Computed values

With r2SCAN+rVV10, we obtain for GaSnICl<sub>4</sub> (C2/m) a Ga–Cl nearest-neighbor distance of 2.17 Å, a Sn–Cl nearest-neighbor distance of 2.87 Å and a Sn–I nearest-neighbor distance of 2.92 Å.
With PET-OMAD-S (machine-learned potential), we obtain for Ga<sub>2</sub>Al<sub>2</sub>PAs<sub>3</sub> (P3m1) (uniaxial strain ε = -1% along [0001]) an E<sub>strain</sub> of 0.918 meV per atom and a uniaxial tensile stress (negative in compression) of -1.336 GPa.
Calculations on x-Ca2SiO4 (P21/c) with DFT-r2SCAN yield a static k value of 9.
Calculations on a-Ga<sub>0.9</sub>Al<sub>0.1</sub>O<sub>1.09</sub>N<sub>0.27</sub> deposited on GaN with r2SCAN with hybrid band edges (remark: a learned potential made the glass) yield a valence band offset (GaN relative to Ga<sub>0.9</sub>Al<sub>0.1</sub>O<sub>1.09</sub>N<sub>0.27</sub>) of 0.616 eV.